First-principles data

Compound  Space group  System  Theory  Mean lattice thermal conductivity in r2SCAN at 300 K [W/(m K)]  Lattice thermal conductivity in its worst direction at 300 K by the Boltzmann equation in r2SCAN [W/(m K)]  Ratio of the best direction's lattice thermal conductivity to the worst's at 300 K by the Boltzmann equation in r2SCAN  Mean width of the phonons, as a share of their frequency, at 300 K by the Boltzmann equation in r2SCAN [%]  Share of the lattice thermal conductivity that is tunnelling between modes at 300 K by the Boltzmann equation in r2SCAN [%]  lab value
Be2PdSe2S  P-4m2  temperature: 300  Boltzmann equation in r2SCAN  19.9  5.88  4.56  0.42  0.62  -
BP  P63mc  temperature: 300  Boltzmann equation in r2SCAN  344.5  253.51  1.54  0.15  0.09  BP (F-43m): thermal conductivity = 540 W/(m K)